Mg5Ni3O8 (space group R-3m) | r²SCAN+U | effective mass of holes in the a–b plane: 2.4 mₑ
Sr2Ir4AlSi3 (space group P-4m2) | r2SCAN meta-GGA | G: 64.3 GPa | elastic modulus: 168 GPa | negative ratio of transverse to axial strain: 0.31 | ρ_calc: 9.85 g/cm³ | K: 145 GPa | AU: 0.18